First-principles data

At the r2SCAN level, Ru₃Ta₂Hf (P4/mmm) shows a total spin moment (SOC included) of 0.92 μB per formula unit.